Calculations on Hf5C2 in R-3m (compare: mixture) with BEEF-vdW yield a BEEF-vdW formation energy of -0.535 eV per atom, a BEEF-vdW ensemble spread in E<sub>form</sub> of 0.117 eV per atom, a spread in the energy relative to the mixture of competing phases of 6 meV atom⁻¹ and a proportion of ensemble members predicting it to be more stable than the competing-phase mixture of 0.00 %.